First-principles data

[r2SCAN] tetragonal H6 Mg2 Ra1 (P4/mmm): volume of the conventional unit cell = 130.6 Å³, number of atoms in the cell = 9
[r2SCAN] Y3CrGa3Ge2 (P-62m): volume of the unit cell = 179.4 Å³, number of formula units Z = 1
[PBEsol] orthorhombic Ba2 Bi1 Sb2 (Immm): unit cell volume (Z = 2) = 357.9 Å³, volume per atom = 35.79 Å³
[r2SCAN] cubic Ag3 Cs4 Cu1 F12 (Im-3m): conventional cell volume (40 atoms) = 675.6 Å³
[rSCAN] rhombohedral Ga1 N1 Ti2 (R3m): unit cell volume (hexagonal axes, 12 atoms) = 154.9 Å³
[PBEsol] tetragonal Cu1 In4 Ni1 (I422): conventional cell volume = 221.9 Å³, number of atoms in the cell = 12
[PBE] rhombohedral C2 Ho3 Ni7 (R-3m): conventional cell volume (hexagonal axes, Z = 3) = 468.7 Å³
[r2SCAN] Li2Be8C3N2 (R-3m): volume of the conventional unit cell (hexagonal axes, 45 atoms) = 309.1 Å³, volume per atom = 6.870 Å³
[rev-vdW-DF2] rhombohedral ordered ZnSe0.5Te0.5 (R3m): unit cell volume (hexagonal axes, 12 atoms) = 311.8 Å³
[MACE-MPA-0 (machine-learned potential)] monoclinic Hf1 N4 Nb1 Ta2 (P2/m): unit cell volume = 89.12 Å³, number of formula units Z = 1
[PBEsol] AgCu3Au2Sn2 (Amm2): cell volume = 261.7 Å³, number of formula units Z = 2
[PBEsol] monoclinic Cd3 Se5 Sn3 Te1 (C2/m): unit cell volume = 601.0 Å³, number of formula units Z = 2
[PBE+U] Li5Ni2Mn5O12 (C2): conventional cell volume = 448.8 Å³, number of formula units Z = 2
[HSE06] monoclinic Ac1 Ba2 I2 La1 O4 (Cm): volume of the conventional unit cell = 1085 Å³, number of formula units Z = 4, volume per atom = 27.13 Å³
[r2SCAN+rVV10] triclinic B1 Ba3 Br3 O3 (P-1): unit cell volume = 971.2 Å³, number of formula units Z = 4, volume per atom = 24.28 Å³
[r2SCAN] monoclinic K1 Sn1 Tl1 (C2/m): unit-cell volume (Z = 4) = 398.6 Å³